DFT results

hexagonal hafnium gallium carbide Hf$_{3}$GaC$_{2}$ (P6$_{3}$/mmc) / DFT (r2SCAN) / strain at the best match to AlN(0001) that keeps its symmetry: 5.6 % / smallest cell that fits AlN(0001) within 2%: 109 Å² / strain at the best simple match to AlN(0001) that keeps its symmetry: 5.6 % / strain at the best simple match to AlN(0001): 5.6 %